Ag₂CoCr₂S₆ (C2/m), 300 K; r2SCAN meta-GGA; median mean free path of heat-carrying phonons: 26 nm; median vg (heat carriers): 3.0 km s⁻¹; median lifetime of heat-carrying phonons: 8.9 ps
Mg2(BO3)F (Pnma), O vacancy, site 4c at 0.03 0.25 0.86; r2SCAN with HSE06 band edges (remark: further charges may be stable); zero-phonon line for hole capture in charge state 0: 3.40 eV; relaxation energy for hole capture in charge state 0: 1.74 eV; mean phonon energy Eph for capture of a hole by the 0 charge state: 89 meV; lower bound on the HR factor for hole capture at charge 0: 19.4; ΔEb (classical, nonradiative hole capture, q = 0): 0.40 eV; luminescence band maximum for radiative capture of a hole by the defect with charge 0: 1.67 eV